Calculated properties

amorphous SiO2/largely crystalline HfO2 with an oxide layer of 75% Al and 25% Pb was studied in DFT (r2SCAN) (remark: a learned potential made the glass), where its threshold shift equals -0.208 V, its added thickness equals 2.216 Å and its energy per cation from its crystalline oxide equals 0.149 eV.
an a-SiO2/mostly crystalline HfO2 interface with a 75/25 Ga/W mixed-oxide layer was studied in DFT (r2SCAN) (remark: a learned potential made the glass), where its threshold shift equals 0.185 V, its added thickness equals 2.663 Å and its energy per cation from its crystalline oxide equals 0.264 eV.
Within DFT (r2SCAN), the amorphous SiO2/HfO2 interface modified by an oxide layer of 75 at.% Mg and 25 at.% Te on a cation basis (remark: a learned potential made the glass) is found to have a threshold shift of -0.312 V, an added thickness of 2.01 Å and an energy per cation from its crystalline oxide of -0.006 eV.
an a-SiO2/mostly crystalline HfO2 interface with a 75/25 Gd/Be mixed-oxide layer was studied in DFT (r2SCAN) (remark: a learned potential made the glass), where its threshold shift equals -0.339 V, its added thickness equals 2.254 Å and its energy per cation from its crystalline oxide equals -0.030 eV.
the amorphous SiO2/HfO2 interface modified by an oxide layer of 50 at.% Ag and 50 at.% Nd on a cation basis was studied in DFT (r2SCAN) (remark: a learned potential made the glass), where its threshold shift equals -0.787 V, its added thickness equals 2.30 Å and its energy per cation from its crystalline oxide equals -0.156 eV.
Within DFT (r2SCAN), amorphous SiO2/largely crystalline HfO2 with an oxide layer of 75% Rb and 25% Mg (remark: a learned potential made the glass) is found to have a threshold shift of -1.719 V, an added thickness of 2.594 Å and an energy per cation from its crystalline oxide of -1.401 eV.